{"compound": "BiSe2", "space_group": "C2/m", "method": "HSE06", "clamped-ion dielectric permittivity ε(∞)": 11.5, "real part of the refractive index": 3.39, "n_max − n_min": 0.666, "sub-bandgap reflectance": 0.296, "optical polarizability [Å³ per formula unit]": 16.4}
{"compound": "IrSnTe", "space_group": "No. 14", "method": "r²SCAN shifted to the HSE06 gap", "refractive index at 589 nm for light polarized along b": 4.53, "index of refraction at 589 nm along a principal axis tilted 12° from a": 4.57, "refractive index n for 589 nm light polarised at 37° to the c axis": 5.03}